Calculated properties

Mo3Nb4Ti2 (P-3m1) / r2SCAN / permittivity at 633 nm (ε1) -2.3 / permittivity at 633 nm (ε2) 24
RuMg2LiH7 (P6_3/mmc), Zn_Li / r2SCAN with HSE06 band edges / transition level above valence band (+1/-1) 3.73 eV / transition level below conduction band (+1/-1) 0.81 eV
2H-molybdenum disulfide, C_S-W_Mo pair / r2SCAN / binding energy (positive if they attract) (C_S(0) + W_Mo(0) → C_S–W_Mo(0)) 0.03 eV / binding energy (positive if they attract) (C_S(-1) + W_Mo(0) → C_S–W_Mo(-1)) 0.02 eV
InSiAsO6 (P312), (2-1-12) surface / band alignment in G0W0 (on r2SCAN's bands) (remark: about 0.7 eV less on a face of like energy) / surface ionisation energy by G0W0 9.91 eV / surface electron affinity by G0W0 at the most stable face 4.41 eV
beta-gallium oxide (C2/m), Mg_Ga-Zn_Ga pair / HSE06 / transition level above valence band (0/-1) 0.99 eV / transition level below conduction band (0/-1) 3.19 eV / transition level above valence band (-1/-2) 1.60 eV / transition level below conduction band (-1/-2) 2.59 eV
Sb3Te2S (P-3m1) / vdW-DF3-opt2 / theoretical band gap 0.00 eV
melt-quenched amorphous Y2O3, Au_Y / HSE06 (remark: this method failed its lab check; a learned potential made the glass; the carrier often lies away from the defect) / standard deviation over sites of the transition level above valence band (+1/0) 0.17 eV
InAg5Cl12 (P-1) / r2SCAN+rVV10 / energy above hull 21 meV/atom / cohesive energy 2.67 eV/atom / density 4.14 g/cm³
AgPd5Si (P4/mmm) / PET-OMat-S (machine-learned potential) / lowest optical phonon at the zone centre (negative if imaginary) 75.40 cm⁻¹
SrBiO5N (Cm) / r2SCAN / energy above hull 0.0 meV/atom / cohesive energy 4.38 eV/atom / density 5.41 g/cm³ / formation energy with spin-orbit coupling -1.449 eV/atom
gamma-dicalcium silicate (Pnma), As_Si, at the allowed chemical potentials that minimize its formation energy / r2SCAN with HSE06 band edges / formation energy with Fermi level in mid gap 0.06 eV
tetragonal CuAlSe2(101) on tetragonal CuInS2(101) / r2SCAN+rVV10 with HSE06 band edges / valence offset (film less substrate) -0.0480 eV / conduction offset (film less substrate) 1.07 eV
VTiO4 (Pmc2_1), constrained to the NbVO4 lattice / PBEsol / net magnetic moment 0.17 μB per atom
silica (SiO2) (Pm-3m), B_Si / the study of a defect (r2SCAN, along one configuration coordinate) / width of the defect's emission band at half its height, at 300 K 0.97 eV / defect's Huang-Rhys factor 14.8
Pb2CaO2Br2 (C2/m) / r2SCAN+rVV10 / shear modulus 15.3 GPa / Young's modulus 39.1 GPa / Poisson ratio 0.28 / density 6.45 g/cm³ / hydrostatic bulk modulus 26.1 GPa / universal anisotropy index 2.3
Ir4SmB4 (P4_2/n) / r2SCAN / interband ε2 (3 eV) 14 / interband ε2 (5 eV) 10